Calculated properties

crystal; symmetry; functional; remark; total magnetic moment [μB per formula unit]
Ti3Ta2MoB4; Amm2, No. 38; DFT-r2SCAN; -; 0.00
TaCo6Ge5; Cmmm, No. 65; DFT-PBEsol; another spin order may be lower; 1.99
Tc4FeAl5; Pmmm, No. 47; DFT-r2SCAN; -; 0.00
Co5Pd2; C2/m, No. 12; BEEF-vdW; another spin order may be lower; 9.29
GeS2 (germanium disulfide); I-42d, No. 122; DFT-HSE06; -; 0.00
SnSbSe2Cl; C2/m, No. 12; r2SCAN+rVV10; -; 0.00
MoNiSi; F-43m, No. 216; DFT-PBE; another spin order may be lower; 1.60
Y4O5Te; P-3m1, No. 164; DFT-r2SCAN; -; 0.00
Ba15SrBi8Al8O48; R3m; DFT-r2SCAN; the magnetic order is undecided; 2.00
BaFe2O4 (barium monoferrite); C2/c, No. 15; DFT-r2SCAN; -; 0.00
MoInO4; Cmmm, No. 65; BEEF-vdW; -; 1.00
Fe2Co3Au3; P4mm, No. 99; DFT (LDA); another spin order may be lower; 10.42
Gd3Se2F4; I4/mmm, No. 139; DFT-PBEsol; another spin order may be lower; 20.27
MgAuAl; F-43m, No. 216; DFT-PBE; -; 0.00
BaAg2MnO4; I222; DFT-r2SCAN; another spin order may be lower; 3.00
NiFe2O4 (nickel ferrite); Imma, No. 74; r2SCAN+U; -; 0.00
HfTa9Nb2C6; Cm; DFT-r2SCAN; -; 0.00
SiICl2; C2/m; r2SCAN+D4; -; 0.00
In2Se; P-3m1; r2SCAN+D4; -; 0.00
Ag12Zn12In11RuSe36; Cm; r2SCAN+rVV10; -; 0.00
Ti2MnFeCo4; R-3m, No. 166; DFT-r2SCAN; -; 10.85
CuICl; Cm; r2SCAN+rVV10; -; 0.00
GaSb (gallium antimonide); -; DFT-HSE06; -; 0.00
Zr2O; P-31m, No. 162; DFT-r2SCAN; -; 0.00